## BiBeF5 (C2/c, monoclinic)
DFT (r2SCAN) results
electron effective mass along [101]: 0.30 m_e
electron m* (∥ b): 4.0 m_e
electron effective mass along [10−1]: 9.6 m_e

## PdGeF6 (P-31c, trigonal), at 600 K
DFT (r2SCAN) results
third-order anharmonic force in classically sampled thermal configurations as a percent of the harmonic force: 24
four-phonon percentage of the total scattering rate of heat-carrying phonons: 23
percent of lattice heat conduction due to interband phonon tunneling: 15

## Mg2Pd3O8 (C2/m)
DFT (r2SCAN) results
RMS atomic displacement (O, a axis, 298 K): 0.082 Å
b-axis RMS displacement of O at 298 K: 0.072 Å
rms displacement of O along c at 298 K: 0.078 Å

## GaCr3VSe8 (R3m)
DFT (r2SCAN) results
enthalpy of formation: -0.8 eV atom⁻¹

## Ti4GaC2Se (P-6m2, hexagonal), (11-20) facet, 6.3 Å film
DFT (r2SCAN) results
N(E) within ~0.2 eV of EF: 0.531 states/eV per atom

## Sr2YAlTe5 (Cmc2_1, orthorhombic), vacancy on the Te sublattice (V_Te), site 4a at 0 0.5 0.42
r2SCAN+rVV10 with HSE06 band edges results
remark: further charges may be stable
trap level Et − Ev (2+/0): 0.75 eV
trap depth Ec − Et (2+/0): 1.02 eV

## Mg3Ga3Al (C2/m, monoclinic)
DFT (r2SCAN) results
imaginary part of the dielectric constant due to interband transitions at 3 eV: 17
imaginary part of the dielectric constant due to interband transitions at 5 eV: 3.0

## Fe5Rh4Ir (P4/mmm, tetragonal)
DFT (r2SCAN) results
density of states at the Fermi energy: 0.84 per eV per atom

## MnSb4Se7 (C2/m, monoclinic), S substitutional on Se (S_Se) (next to 1 Mn and 3 Sb), 1 in 21
PBEsol+SOC results
remark: not the ground state
total magnetization of the cell: 14.98 Bohr magnetons
largest on-site spin moment: 4.169 Bohr magnetons
maximum magnitude of the site-projected orbital moment: 0.015 Bohr magnetons

## R-3m Sr3P2O8(0001) on C2/c Y2MoO6(110)
r2SCAN+rVV10 with HSE06 band edges results
hole barrier from Sr3P2O8 into Y2MoO6: -0.46 eV
electron barrier from Y2MoO6 into Sr3P2O8: 3.75 eV

## 33R-SiC, (01-12) facet, top layer C, then Si, C, Si (out of SiC) and C, from the bulk band edges
DFT (r2SCAN) results
E_vac − E_VBM: 6.2 eV
observed: SiC (cubic, F-43m): surface ionisation energy 7 eV (photoemission threshold)

## SiO2 (C2221)
DFT (r2SCAN) results
bulk modulus: 20 GPa
observed: SiO2 (amorphous, fused silica): bulk modulus 38 GPa

## Zr4Hg (C2/m, monoclinic)
PET-OMat-S (machine-learned potential) results
enthalpy of formation: 0.0 eV atom⁻¹

## Pd3AuB (Amm2, orthorhombic)
DFT (r2SCAN) results
elastic stiffness C11: 188 GPa
elastic stiffness C12: 141 GPa
elastic stiffness C13: 166 GPa
elastic stiffness C22: 224 GPa
elastic stiffness C23: 150 GPa
elastic stiffness C33: 193 GPa

## Hf4In5Ga2 (P2/m)
DFT (r2SCAN) results
reflectivity at 450 nm: 54 %
reflectivity at 550 nm: 54 %
reflectivity at 633 nm: 54 %
reflectivity at 650 nm: 55 %

## Mg3AuSn (Pmma, orthorhombic)
DFT (r2SCAN) results
mass per unit volume: 5.97 g/cm^3